DFT results

Ag3Ca2 (Cmce) | r²SCAN (remark: metallic, and in good metals electrons carry most of the heat) | Pugh's ratio B/G 2.79 | longitudinal wave speed c_L 3.64 km s⁻¹ | shear wave velocity 1.79 km s⁻¹ | average speed of sound 2.01 km s⁻¹ | θ_Debye 206 K | minimum lattice contribution to the thermal conductivity 0.48 W m-1 K-1
Sn2Al3PdY3 (P-62m) | r²SCAN | bare Drude plasma energy 3.23 eV | smallest principal value of unscreened ħω_p 2.71 eV | energy of the lowest-lying plasmon 14.17 eV | solar-weighted absorptance of an optically thick sample 48 % | visible light transmittance of a 10 nm film 23 % | hyperbolic window width 0.00 eV
UGeTe (I4/mmm) | r²SCAN | net magnetization 0.00 μB/atom
La8PTe4S3 (R-3m) | r2SCAN+rVV10 | mean energy of the filled tellurium 5s states measured from the Fermi level -11.91 eV | n(Te 5p) per atom summed over filled states 4.4 | mean energy of the filled tellurium 5p states measured from the Fermi level -3.58 eV | n(S 3p) per atom summed over filled states 4.5 | mean energy of the filled sulfur 3p states measured from the Fermi level -4.68 eV
CrMnK3O8 (R3m), oxygen self-interstitial | r2SCAN with HSE06 band edges | E(0/+) - E_VBM 0.89 eV | E_CBM - E(0/+) 1.16 eV
Pt4Sb3As (P-6m2) | r²SCAN | Drude plasma energy ħΩ_p 5.67 eV | RMS Fermi velocity 7.36 ×10⁵ m/s | ρ_0 × λ 12.1 ×10⁻¹⁶ Ω m² | lowest Drude plasma frequency 5.24 eV | largest intraband plasma frequency 5.88 eV | figure of merit ρλ along the optimal transport axis 11.3 ×10⁻¹⁶ Ω m²
Mn2(SO4)(OH)2 (C2/c), at 300 K | r2SCAN+U | cubic-to-harmonic force ratio in percent at classical thermal displacements 15
Zr5Sc2O13 (R3) | r²SCAN | electron polaron level depth (E_CBM − ε_pol) 1.42 eV | self-trapping energy of the electron polaron 0.52 eV | Zr-site electron polaron level below the conduction band edge 1.42 eV
barium hexafluorophosphate (Ba(PF6)2) (P1) | r2SCAN+rVV10 | elastic stiffness C44 8.1 GPa | elastic stiffness C55 7.1 GPa | elastic stiffness C66 9.6 GPa | elastic stiffness C14 1.5 GPa | elastic stiffness C15 1.6 GPa | elastic stiffness C16 0.4 GPa
Sn2In8Mg (P4/mmm) | r²SCAN | interband imaginary permittivity ε″ at 0.5 eV 249 | interband imaginary permittivity ε″ at 0.75 eV 139 | interband imaginary permittivity ε″ at 1 eV 82 | interband imaginary permittivity ε″ at 1.25 eV 56 | interband imaginary permittivity ε″ at 1.5 eV 40 | interband imaginary permittivity ε″ at 2 eV 20
Ba4P2IBr (P2/m) | r²SCAN | lowest ω_opt(Γ) (< 0 if imaginary) 49.14 cm^-1
AgK2As (Cmcm) | DD-RSH-CAM | calculated energy gap 2.03 eV
NbMn4Ga2C3 (R-3m), double counting: fixed, bands: r2scan, kelvin: 600 | r2SCAN+DMFT at 600 K with a fixed double counting, paramagnetic | paramagnetic DMFT band gap 0.0 eV | largest DMFT instantaneous local moment m_inst along the spin quantisation axis 2.37 μB
ZnRuNb6 (P4/mmm) | r²SCAN | bulk modulus B_0 186 GPa
1T-zirconium(IV) sulfide (P-3m1), neodymium substitutional on zirconium | r2SCAN+rVV10 with HSE06 band edges (remark: further charges may be stable; 4f levels left out) | E_CBM - E(-/3+) 1.22 eV
LiY2AuO2Te2 (P-4m2), +2.4% uniaxial strain along [100] | PBEsol | calculated energy gap 0.60 eV